Simulation summary

When triclinic Sr2FeB6O12 (P-1, No. 2) is calculated with r2SCAN meta-GGA (remark: another spin order may be lower), the magnetic moment is 4.01 μB per formula unit. When triclinic TcSi23O47F (P1, No. 1) is calculated with r2SCAN meta-GGA (remark: the magnetic order is undecided), the magnetic moment is 4.00 μB per formula unit. We ran r2SCAN meta-GGA on orthorhombic Sr-Pt-Cd compound Sr2Pt2Cd (Immm, No. 71) and found that its magnetic moment is 0.00 μB per formula unit. We ran r2SCAN+rVV10 on orthorhombic VO(OH)2 (Imm2, No. 44) and found that its magnetic moment is 0.00 μB per formula unit. We ran r2SCAN+rVV10 on orthorhombic Li2Ca2SbAs (Pmc2_1, No. 26) and found that its magnetic moment is 0.00 μB per formula unit. We ran r2SCAN meta-GGA on monoclinic LiUNbO6 (lithium uranium niobium oxide) (P2_1/c, No. 14) and found that its magnetic moment is 0.00 μB per formula unit. When rhombohedral CdMnSSe (R3m, No. 160) is calculated with r2SCAN meta-GGA (remark: not the ground state), the magnetic moment is 5.0 μB per formula unit. We ran r2SCAN+D4 on Sc3Ta2S10 (C2/m) and found that its magnetic moment is 0.00 μB per formula unit.